Pb2LaCl2F5 (Imm2) by r2SCANh → volume of the unit cell 345.6 Å³, number of formula units Z 2
monoclinic NiSc$_{6}$Se$_{5}$ (C2/m) by r2SCAN meta-GGA → conventional cell volume (Z = 2) 489.8 Å³, volume per atom 20.41 Å³
cubic ZrAu$_{2}$Ga (Fm$\bar{3}$m) by r2SCAN+SOC → cell volume 288.8 Å³, number of formula units Z 4, volume per atom 18.05 Å³
monoclinic ScZr$_{2}$Au$_{6}$ (C2/m) by DFT (PBEsol) → cell volume (18 atoms) 329.2 Å³
rhombohedral CdMgSSe (R3m) by MACE-MPA-0 (machine-learned potential) → unit cell volume (hexagonal axes) 319.6 Å³, number of formula units Z 3
orthorhombic K$_{2}$MgSbI (Pmmn) by optB86b-vdW → volume of the unit cell 349.9 Å³, number of atoms in the cell 10
cubic AuPAs (P2$_{1}$3) by WC → conventional cell volume 229.0 Å³, number of formula units Z 4
orthorhombic TaV$_{3}$Cu$_{2}$ (Amm2) by BEEF-vdW → cell volume V 167.7 Å³, number of formula units Z 2, volume per atom 13.97 Å³